Simulation summary

We ran r²SCAN+rVV10 on Na₃Ce₂VSe₆ in No. 12 and found that its average volume per atom is 25 A^3/atom.

We ran r²SCAN on Ba₄TcO₆ in No. 123 and found that its average volume per atom is 18 A^3/atom.